According to r²SCAN, AlZn2MgBa(101) surface [I-4m2] (terminated by Ba over Al) has a work function of 2.02 eV.

At the r²SCAN level, RuNi5V2 [Pbam] shows a net magnetic moment of 0.00 μB/atom.